r2SCAN+U run on MnIn2TiO6 (#146), at 600 K finished: cubic force at classical thermal amplitudes (% of harmonic) = 23, 100 × τ_4ph⁻¹/τ_total⁻¹ for heat-carrying modes = 12, tunnelling contribution as a percentage of thermal conductivity = 16
r2SCAN run on juangodoyite Na2Cu(CO3)2 (P21/c), at 300 K finished: cubic force at classical thermal amplitudes (% of harmonic) = 14
r2SCAN+rVV10 run on ZnAl4S7 (#31), at 300 K finished: cubic force at classical thermal amplitudes (% of harmonic) = 17, 100 × τ_4ph⁻¹/τ_total⁻¹ for heat-carrying modes = 15, tunnelling contribution as a percentage of thermal conductivity = 7
r2SCAN+rVV10 run on Cs2Li2ThTe4 (#12), at 300 K finished: cubic force at classical thermal amplitudes (% of harmonic) = 24, 100 × τ_4ph⁻¹/τ_total⁻¹ for heat-carrying modes = 11, tunnelling contribution as a percentage of thermal conductivity = 5